Computed values

SnGeSi₆ [Pm] was studied in WC, where its cell volume equals 175.3 Å³ and its number of atoms in the cell equals 8. TaMoSi [P-62m] was studied in MS2, where its cell volume (9 atoms) equals 135.9 Å³. Within MACE-MPA-0 (machine-learned potential), TaNbCN [P3m1] is found to have a cell volume (Z = 1) of 45.24 Å³ and a volume per atom of 11.31 Å³. B2 YAu was studied in DFT-r2SCAN, where its cell volume equals 46.18 Å³ and its number of atoms in the cell equals 2. Within PBEsol+U, Sr3MgO4 [Pm-3m] is found to have a cell volume (Z = 1) of 123.3 Å³. Within r2SCAN+D4, C₂Cl₄N₃P [Cmcm] is found to have a cell volume of 777.1 Å³, a number of formula units Z of 4 and a volume per atom of 19.43 Å³. PtAu₄ [I4/m] was studied in PET-MAD-S 1.6 (machine-learned potential), where its cell volume (10 atoms) equals 172.9 Å³ and its volume per atom equals 17.29 Å³. Within r2SCAN+rVV10, PbSe [I4/mmm] is found to have a cell volume (4 atoms) of 115.8 Å³.